DFT results

PBEsol+DMFT at 600 K with a fixed double counting predicts that CdCr₂S₄ thiospinel has a proportion of states on the magnetic ions at the poorer edge of the DMFT band gap, defined as 0 if the gap is absent or set by a broad band of 53 %. r2SCAN+DMFT at 600 K predicts that AlV(BO3)2 in R-3 (double counting: following, bands: r2scan, kelvin: 600) has a proportion of states on the magnetic ions at the poorer edge of the DMFT band gap, defined as 0 if the gap is absent or set by a broad band of 91 %.